Formula & Space group & Functional & Cell volume V (8 atoms) [Å³] \\
\hline
ZrSi$_{3}$C$_{2}$Ge$_{2}$ & P3m1 & rev-vdW-DF2 & 124.8 \\